PBE+D3(BJ) predicts that rhombohedral Cd2SnGeO6 (R3, #146) has a cell volume V (hexagonal axes) of 349.7 Å³ and a number of formula units Z of 3.
HSE06+D3 gives rhombohedral Zn2P2Se6 (R-3, #148) a cell volume V (hexagonal axes, 30 atoms) of 646.5 Å³.
MACE-MPA-0 (machine-learned potential) gives orthorhombic ZrCrSb (Pnma, #62) a cell volume V of 236.8 Å³ and a number of atoms in the cell of 12.
TPSS predicts that zinc-blende AlAs (F-43m, #216) has a cell volume V (Z = 4) of 185.9 Å³.
r²SCAN+rVV10 predicts that triclinic C12H17NO3 (P-1, #2) has a cell volume V (Z = 2) of 521.4 Å³.
r2SCAN predicts that hexagonal W4TaN5 (P-6m2, #187) has a cell volume V of 103.0 Å³ and a number of atoms in the cell of 10.
r2SCAN gives chalcopyrite ZnGeSb2 (I-42d, #122) a cell volume V (Z = 4) of 455.7 Å³.
r²SCAN+rVV10 predicts that tetragonal MgNi2AuN (P4/mmm, #123) has a cell volume V (Z = 1) of 59.57 Å³.